K3CrPu2S6 in C2/m by DFT-r2SCAN → electron mass (along a) 1.9 m_e, electron mass (along b) 2.3 m_e, electron mass (normal to the ab plane) 18 m_e
Rb2SiAs2 in Ibam, holes by r2SCAN with spin–orbit coupling → Seebeck coefficient at 600 K (doping 1e+18 per cm³) 619 μV/K, Seebeck coefficient at 600 K (doping 1e+19 per cm³) 422 μV/K, Seebeck coefficient at 600 K (doping 1e+20 per cm³) 234 μV/K, Seebeck coefficient at 600 K (doping 1e+21 per cm³) 82 μV/K